Computed values

r2SCAN run on MnMo5W6 (space group P-1, no. 2) finished: magnetic moment = 0.0 μB/atom
r2SCAN+D4 run on InHfPd2 (space group Fm-3m, no. 225) finished: magnetic moment = 0.0 μB/atom
r2SCAN run on WCo3 (space group I4/mmm) finished: magnetic moment = 0.0 μB/atom
r2SCAN+rVV10 run on FeMnSe4 (space group P2/m, no. 10) finished: magnetic moment = 0.5 μB/atom
r2SCAN run on Al2Au3Mn (space group Cmmm, no. 65) finished: magnetic moment = 0.0 μB/atom
r2SCAN run on Pt12CuMnTa2 (space group I4/mmm, no. 139), +1% (001) biaxial strain finished: magnetic moment = 0.3 μB/atom
r2SCAN run on Al5NiCo4 (space group P4/mmm, no. 123) finished: magnetic moment = 0.0 μB/atom
r2SCAN+U run on PuCaNa2Cl8 (space group P2/m, no. 10) finished: magnetic moment = 0.3 μB/atom
BEEF-vdW run on Ni5Pt3 (space group P4/mmm, no. 123) finished: magnetic moment = 0.6 μB/atom
r2SCAN run on Ca2RuIrO6 (space group C2/m) finished: magnetic moment = 0.0 μB/atom
SCAN run on fluorite-type strontium bromide finished: magnetic moment = 0.0 μB/atom
r2SCAN run on BeGe2O5 (space group Pnnm, no. 58) finished: magnetic moment = 0.0 μB/atom
r2SCANh run on Ca11BaSi4Se10 (space group P2_1/m, no. 11) finished: magnetic moment = 0.0 μB/atom
r2SCAN run on Pt5PdFe4 (space group P4/mmm, no. 123) finished: magnetic moment = 0.0 μB/atom
HSEsol run on Sc2GeSe4 (space group Fd-3m, no. 227) finished: magnetic moment = 0.0 μB/atom
r2SCAN run on Co12CeB6 (space group R-3m, no. 166) finished: magnetic moment = 0.5 μB/atom [measured: saturation moment per atom 0.237 μB (SrNi12B6 type, 77 K)]